Calculated properties

compound, symmetry, case, method, remark, result
Sn3Cu2AuPd6, "Pmmm, #47", -, GGA-PBEsol, -, volume 15.5 Å³/atom
ZrSi2GeO8, Cm, -, HSE06, -, calculated smallest direct gap 6.087 eV
ZnCuNiZr, "F-43m, #216", -, PBEsol+DMFT, -, largest lasting moment of a d shell in the paramagnet 0.108 μB; largest instantaneous moment of a d shell 0.998 μB
ordered NaGaTe1.5Se0.5, "C2, #5", -, r2SCAN+rVV10, -, energy above hull 20 meV/atom; cohesive energy 3.08 eV/atom; density 4.35 g/cm³; formation energy with spin-orbit coupling -0.756 eV/atom
MoMg3N4, "Pmn21, #31", N on the Mo site, r2SCAN with HSE06 band edges, -, transition level above valence band (+3/+2) 1.09 eV; transition level below conduction band (+3/+2) 3.16 eV; transition level above valence band (0/-1) 2.54 eV; transition level below conduction band (0/-1) 1.71 eV
ordered Hg0.5Cd0.5S, "R3m, #160", -, r2SCAN+rVV10, -, shear modulus 14.5 GPa; Young's modulus 40.4 GPa; Poisson ratio 0.39; density 6.19 g/cm³; hydrostatic bulk modulus 62.5 GPa; universal anisotropy index 1.6
Ac2NdNa3Se6, "C2/m, #12", -, r2SCAN+rVV10 shifted to the HSE06 gap, -, refractive index at 589 nm (at 36° from c) 2.37; refractive index at 589 nm (along b) 2.51; refractive index at 589 nm (at 47° from a) 2.51
WVTa, "Imma, #74", -, r²SCAN, -, calculated band gap 0.00 eV
NH4BAsO4F, "Cc, #9", -, r2SCAN+rVV10, -, elastic constant (C46) -1.0 GPa
Y6SbAs2S3, C2/m, -, r²SCAN, -, states at Fermi level with spin-orbit coupling 0.33 per eV per atom
FeNb48Si15 (010), "P1, #1", -, r²SCAN, -, surface energy 2.53 J/m2
Al5Co6V, "Cmmm, #65", -, r²SCAN, "metallic, and in good metals electrons carry most of the heat", bulk over shear modulus 1.48; longitudinal sound speed 7.34 km/s; transverse sound speed 4.38 km/s; mean sound speed 4.84 km/s; Debye temperature 638 K; minimum lattice thermal conductivity 1.8 W/(m K)
Cu3NbS4 (100) on top of Cu2ZnSnS4 (001), -, -, r2SCAN+rVV10, -, shortest distance across 2.26 Å
VCu2Rb2Te4, "C222, #21", -, r2SCAN+rVV10, -, formation energy -0.66 eV/atom
Ga2Mg7, "P-31m, #162", -, r²SCAN, -, field gradient Vzz (Ga) -5.28 ×10²¹ V/m²; field gradient's asymmetry (Ga) 0.00; quadrupole coupling size (Ga) 21.9 MHz; highest NQR line (Ga) 10.9 MHz
SnAu6Cu, "P4/mmm, #123", -, r²SCAN, -, field gradient Vzz (Cu) 0.69 ×10²¹ V/m²; field gradient's asymmetry (Cu) 0.00; quadrupole coupling size (Cu) 3.69 MHz; highest NQR line (Cu) 1.84 MHz; field gradient Vzz (Sn) 2.48 ×10²¹ V/m²; field gradient's asymmetry (Sn) 0.00